DFT results

* Hf2Ca3Ge in No. 129: DFT (r2SCAN) unit cell volume 361.4 Å³, number of formula units Z 2, volume per atom 30.12 Å³
* MoCa2SrO6 in No. 2: DFT (r2SCAN) unit cell volume (20 atoms) 289.8 Å³
* Co4MoTi in No. 51: DFT (PBEsol) unit cell volume 139.9 Å³, number of formula units Z 2
* AuSiAs in No. 9: optB86b-vdW unit cell volume 246.6 Å³, number of formula units Z 4
* AgLaSTe in No. 14: DFT (LDA) unit cell volume 384.4 Å³, number of atoms in the cell 16, volume per atom 24.03 Å³
* HgZn2SeTe2 in Imm2: DFT (PBEsol) unit cell volume 336.8 Å³, number of atoms in the cell 12, volume per atom 28.07 Å³
* Zn2Ag3La in No. 191: BEEF-vdW unit cell volume (6 atoms) 127.3 Å³
* Eu2Bi2Te2S3 in P-3m1: r2SCAN+D3 unit cell volume 261.4 Å³, number of formula units Z 1, volume per atom 29.05 Å³
* NbTaGe in No. 69: r2SCAN+SOC unit cell volume (24 atoms) 405.1 Å³
* TiHfN in No. 31: DFT (PBEsol) unit cell volume (Z = 2) 81.31 Å³
* RbSn2Br5 in I4/mcm: vdW-DF3-opt2 unit cell volume (32 atoms) 1000 Å³
* Cd3SSe2 in No. 9: SevenNet-0 (machine-learned potential) unit cell volume (24 atoms) 688.0 Å³
* V2CSi in No. 166: PET-OMAD-S (machine-learned potential) unit cell volume (hexagonal axes, 12 atoms) 134.4 Å³, volume per atom 11.20 Å³
* Zn3MgSSe3 in No. 8: r2SCAN50+SOC unit cell volume (16 atoms) 361.5 Å³, volume per atom 22.59 Å³
* GaAuLaCa in No. 216: DFT (LDA) unit cell volume 380.0 Å³, number of atoms in the cell 16
* Pd8Pt in No. 139: EAM (force field) unit cell volume (Z = 2) 264.1 Å³
* Pt2W3Ta in No. 65: DFT (LDA) unit cell volume 184.6 Å³, number of formula units Z 2
* Zr2Cu3NaO6 in No. 12: DFT (r2SCAN) unit cell volume 329.8 Å³, number of formula units Z 2, volume per atom 13.74 Å³
* Pd2Be in No. 139: hybrid DFT (HSE06) unit cell volume 74.14 Å³, number of atoms in the cell 6
* MoVW2Se8 in P2/m: rev-vdW-DF2 unit cell volume 243.9 Å³, number of atoms in the cell 12, volume per atom 20.33 Å³
* Mg3SrSiN4 in No. 88: r2SCAN+rVV10 unit cell volume 1786 Å³, number of atoms in the cell 144
* zinc-blende SnGe: DFT (PBEsol) unit cell volume 228.0 Å³, number of formula units Z 4
* MgZn3Cd6In6 in P1: DFT (PBEsol) unit cell volume 345.7 Å³, number of formula units Z 1
* C13H12N2O4S2 in No. 2: r2SCAN+rVV10 unit cell volume (66 atoms) 700.9 Å³, volume per atom 10.62 Å³